With r²SCAN, we obtain for tetragonal Cu2RhIn [P4/mmm] an energy above hull (E_hull) of 67 meV atom⁻¹, a crystal binding energy relative to isolated atoms of 4.10 eV per atom, a Fermi-level density of states of 0.23 per eV per atom, an unrenormalized Sommerfeld coefficient γ0 of 2.16 mJ/(mol K²) and a density of 10.09 g/cc.
With r²SCAN, we obtain for triclinic Ni13Pt2 [P-1] an energy above hull (E_hull) of 91 meV atom⁻¹, a crystal binding energy relative to isolated atoms of 4.75 eV per atom, a Fermi-level density of states of 0.94 per eV per atom, an unrenormalized Sommerfeld coefficient γ0 of 33.3 mJ/(mol K²), a density of 10.9 g/cc and an E_form (SOC) of 0.043 eV per atom.
With r²SCAN, we obtain for hexagonal BaAuSn [P-6m2] an energy above hull (E_hull) of 28 meV atom⁻¹, a crystal binding energy relative to isolated atoms of 3.69 eV per atom, a Fermi-level density of states of 0.56 per eV per atom, an unrenormalized Sommerfeld coefficient γ0 of 3.96 mJ/(mol K²), a density of 8.01 g/cc and an E_form (SOC) of -0.786 eV per atom.
Calculations on monoclinic UZrSe4 [C2/m] with r²SCAN+rVV10 yield an energy above hull (E_hull) of 55 meV atom⁻¹, a crystal binding energy relative to isolated atoms of 5.29 eV per atom, a Fermi-level density of states of 0.38 per eV per atom, an unrenormalized Sommerfeld coefficient γ0 of 5.40 mJ/(mol K²), a density of 6.26 g/cc and an E_form (SOC) of -1.494 eV per atom.
Calculations on monoclinic Ba2PtGa [P2_1/m] with r²SCAN yield an energy above hull (E_hull) of 50 meV atom⁻¹, a crystal binding energy relative to isolated atoms of 3.84 eV per atom, a Fermi-level density of states of 0.84 per eV per atom, an unrenormalized Sommerfeld coefficient γ0 of 7.88 mJ/(mol K²), a density of 6.87 g/cc and an E_form (SOC) of -0.670 eV per atom.
With r²SCAN, we obtain for orthorhombic Zr3FeIr2 [Cmmm] an energy above hull (E_hull) of 78 meV atom⁻¹, a crystal binding energy relative to isolated atoms of 6.65 eV per atom, a Fermi-level density of states of 0.65 per eV per atom, an unrenormalized Sommerfeld coefficient γ0 of 9.18 mJ/(mol K²), a density of 11.33 g/cc and an E_form (SOC) of -0.646 eV per atom.
Calculations on Mn6O11F [Amm2] with r²SCAN+U yield an energy above hull (E_hull) of 30 meV atom⁻¹, a Fermi-level density of states of 0.11 per eV per atom, an unrenormalized Sommerfeld coefficient γ0 of 4.9 mJ/(mol K²) and a density of 5.08 g/cc.
With r²SCAN, we obtain for Mn2VS4 [P-1] an energy above hull (E_hull) of 42 meV atom⁻¹, a crystal binding energy relative to isolated atoms of 4.33 eV per atom, a Fermi-level density of states of 0.19 per eV per atom, an unrenormalized Sommerfeld coefficient γ0 of 3.08 mJ/(mol K²) and a density of 3.92 g/cc.
With r²SCAN, we obtain for tetragonal LaCu4Al2 [I4/mmm] an energy above hull (E_hull) of 37 meV atom⁻¹, a crystal binding energy relative to isolated atoms of 4.13 eV per atom, a Fermi-level density of states of 0.40 per eV per atom, an unrenormalized Sommerfeld coefficient γ0 of 6.58 mJ/(mol K²) and a density of 6.76 g/cc.
Calculations on CaMgCu4 [F-43m] with r²SCAN yield an energy above hull (E_hull) of 0.0 meV atom⁻¹, a crystal binding energy relative to isolated atoms of 3.35 eV per atom, a Fermi-level density of states of 0.55 per eV per atom, an unrenormalized Sommerfeld coefficient γ0 of 7.74 mJ/(mol K²) and a density of 5.70 g/cc.
Calculations on Sr6In5Ga [Cmmm] with r²SCAN yield an energy above hull (E_hull) of 43 meV atom⁻¹, a crystal binding energy relative to isolated atoms of 2.64 eV per atom, a Fermi-level density of states of 0.51 per eV per atom, an unrenormalized Sommerfeld coefficient γ0 of 14.5 mJ/(mol K²) and a density of 4.95 g/cc.
With r²SCAN, we obtain for tetragonal Sr2MgIr4Ga3 [P-4m2] an energy above hull (E_hull) of 41 meV atom⁻¹, a crystal binding energy relative to isolated atoms of 4.79 eV per atom, a Fermi-level density of states of 0.29 per eV per atom, an unrenormalized Sommerfeld coefficient γ0 of 6.9 mJ/(mol K²), a density of 10.16 g/cc and an E_form (SOC) of -0.533 eV per atom.
Calculations on Mg2Au6Sn [C2/m] with r²SCAN yield an energy above hull (E_hull) of 57 meV atom⁻¹, a crystal binding energy relative to isolated atoms of 3.34 eV per atom, a Fermi-level density of states of 0.28 per eV per atom, an unrenormalized Sommerfeld coefficient γ0 of 5.94 mJ/(mol K²), a density of 13.63 g/cc and an E_form (SOC) of -0.316 eV per atom.
Calculations on cubic ZrTiCo2 [Fm-3m] with r²SCAN yield an energy above hull (E_hull) of 40 meV atom⁻¹, a crystal binding energy relative to isolated atoms of 5.28 eV per atom, a Fermi-level density of states of 0.54 per eV per atom, an unrenormalized Sommerfeld coefficient γ0 of 5.08 mJ/(mol K²) and a density of 7.12 g/cc.
With r²SCAN, we obtain for Cu4AuIn [F-43m] an energy above hull (E_hull) of 65 meV atom⁻¹, a crystal binding energy relative to isolated atoms of 3.59 eV per atom, a Fermi-level density of states of 0.33 per eV per atom, an unrenormalized Sommerfeld coefficient γ0 of 4.62 mJ/(mol K²), a density of 11.18 g/cc and an E_form (SOC) of -0.031 eV per atom.
With r²SCAN, we obtain for tetragonal Rh2TaAl [I4/mmm] an energy above hull (E_hull) of 40 meV atom⁻¹, a crystal binding energy relative to isolated atoms of 6.43 eV per atom, a Fermi-level density of states of 0.33 per eV per atom, an unrenormalized Sommerfeld coefficient γ0 of 3.16 mJ/(mol K²), a density of 11.66 g/cc and an E_form (SOC) of -0.826 eV per atom.
Calculations on monoclinic RhPt3B2 [C2/m] with r²SCAN yield an energy above hull (E_hull) of 31 meV atom⁻¹, a crystal binding energy relative to isolated atoms of 6.11 eV per atom, a Fermi-level density of states of 0.35 per eV per atom, an unrenormalized Sommerfeld coefficient γ0 of 4.86 mJ/(mol K²), a density of 15.4 g/cc and an E_form (SOC) of -0.272 eV per atom.
With r²SCAN+rVV10, we obtain for orthorhombic BaLa2Te3 [Immm] an energy above hull (E_hull) of 43 meV atom⁻¹, a crystal binding energy relative to isolated atoms of 4.92 eV per atom, a Fermi-level density of states of 0.52 per eV per atom, an unrenormalized Sommerfeld coefficient γ0 of 7.38 mJ/(mol K²), a density of 6.10 g/cc and an E_form (SOC) of -1.883 eV per atom.
With r²SCAN, we obtain for tetragonal Sr2Pt4Zn3Ga [P-4m2] an energy above hull (E_hull) of 11 meV atom⁻¹, a crystal binding energy relative to isolated atoms of 4.16 eV per atom, a Fermi-level density of states of 0.38 per eV per atom, an unrenormalized Sommerfeld coefficient γ0 of 8.9 mJ/(mol K²), a density of 10.42 g/cc and an E_form (SOC) of -0.768 eV per atom.
Calculations on monoclinic CsAgPb2F8 [P2/m] with r²SCAN yield an energy above hull (E_hull) of 99 meV atom⁻¹, a crystal binding energy relative to isolated atoms of 3.55 eV per atom, a Fermi-level density of states of 0.16 per eV per atom, an unrenormalized Sommerfeld coefficient γ0 of 4.4 mJ/(mol K²), a density of 5.43 g/cc and an E_form (SOC) of -2.139 eV per atom.
Calculations on tetragonal Ta2NiRh [I4/mmm] with r²SCAN yield an energy above hull (E_hull) of 94 meV atom⁻¹, a crystal binding energy relative to isolated atoms of 6.82 eV per atom, a Fermi-level density of states of 0.70 per eV per atom, an unrenormalized Sommerfeld coefficient γ0 of 6.60 mJ/(mol K²), a density of 14.64 g/cc and an E_form (SOC) of -0.317 eV per atom.
With r²SCAN, we obtain for tetragonal YCr4Fe8 [I4/mmm] an energy above hull (E_hull) of 197 meV atom⁻¹, a crystal binding energy relative to isolated atoms of 4.07 eV per atom, a Fermi-level density of states of 0.74 per eV per atom, an unrenormalized Sommerfeld coefficient γ0 of 22.6 mJ/(mol K²) and a density of 7.34 g/cc.
With r²SCAN+rVV10, we obtain for Hf4BTe5 [C2/m] an energy above hull (E_hull) of 63 meV atom⁻¹, a crystal binding energy relative to isolated atoms of 5.44 eV per atom, a Fermi-level density of states of 0.32 per eV per atom, an unrenormalized Sommerfeld coefficient γ0 of 7.5 mJ/(mol K²), a density of 9.11 g/cc and an E_form (SOC) of -0.880 eV per atom.
Calculations on triclinic Mn2Al3 [P-1] with r²SCAN yield an energy above hull (E_hull) of 31 meV atom⁻¹, a crystal binding energy relative to isolated atoms of 3.71 eV per atom, a Fermi-level density of states of 0.42 per eV per atom, an unrenormalized Sommerfeld coefficient γ0 of 4.95 mJ/(mol K²) and a density of 4.48 g/cc.
Calculations on Ac3Al4Sn2 [C2/m] with r²SCAN yield an energy above hull (E_hull) of 0.0 meV atom⁻¹, a crystal binding energy relative to isolated atoms of 4.10 eV per atom, a Fermi-level density of states of 0.32 per eV per atom, an unrenormalized Sommerfeld coefficient γ0 of 6.84 mJ/(mol K²), a density of 6.59 g/cc and an E_form (SOC) of -0.606 eV per atom.
Calculations on monoclinic BaPt2GeSb [P2_1/m] with r²SCAN yield an energy above hull (E_hull) of 13 meV atom⁻¹, a crystal binding energy relative to isolated atoms of 4.83 eV per atom, a Fermi-level density of states of 0.44 per eV per atom, an unrenormalized Sommerfeld coefficient γ0 of 5.20 mJ/(mol K²), a density of 10.58 g/cc and an E_form (SOC) of -0.835 eV per atom.
Calculations on rhombohedral Zr2RuAl3 [R-3m] with r²SCAN yield an energy above hull (E_hull) of 24 meV atom⁻¹, a crystal binding energy relative to isolated atoms of 5.41 eV per atom, a Fermi-level density of states of 0.84 per eV per atom, an unrenormalized Sommerfeld coefficient γ0 of 11.94 mJ/(mol K²) and a density of 5.91 g/cc.
With r²SCAN, we obtain for trigonal Ba4RhTi3O12 [P3m1] an energy above hull (E_hull) of 0.0 meV atom⁻¹, a crystal binding energy relative to isolated atoms of 6.11 eV per atom, a Fermi-level density of states of 0.21 per eV per atom, an unrenormalized Sommerfeld coefficient γ0 of 9.8 mJ/(mol K²) and a density of 6.18 g/cc.
With r²SCAN, we obtain for tetragonal Ca2Ni3GaSi4 [P-4m2] an energy above hull (E_hull) of 21 meV atom⁻¹, a crystal binding energy relative to isolated atoms of 4.54 eV per atom, a Fermi-level density of states of 0.38 per eV per atom, an unrenormalized Sommerfeld coefficient γ0 of 9.0 mJ/(mol K²) and a density of 4.69 g/cc.
Calculations on rhombohedral Sc4Ni2PtZn [R-3m] with r²SCAN yield an energy above hull (E_hull) of 36 meV atom⁻¹, a crystal binding energy relative to isolated atoms of 4.74 eV per atom, a Fermi-level density of states of 0.59 per eV per atom, an unrenormalized Sommerfeld coefficient γ0 of 11.12 mJ/(mol K²), a density of 6.88 g/cc and an E_form (SOC) of -0.662 eV per atom.
Calculations on Pt2IrSe6 [C2/m] with r²SCAN+rVV10 yield an energy above hull (E_hull) of 53 meV atom⁻¹, a crystal binding energy relative to isolated atoms of 4.39 eV per atom, a Fermi-level density of states of 0.31 per eV per atom, an unrenormalized Sommerfeld coefficient γ0 of 6.57 mJ/(mol K²), a density of 8.94 g/cc and an E_form (SOC) of -0.380 eV per atom.
With r²SCAN, we obtain for Mg4CuZn2 [R-3m] an energy above hull (E_hull) of 99 meV atom⁻¹, a crystal binding energy relative to isolated atoms of 1.98 eV per atom, a Fermi-level density of states of 0.32 per eV per atom, an unrenormalized Sommerfeld coefficient γ0 of 5.25 mJ/(mol K²) and a density of 3.75 g/cc.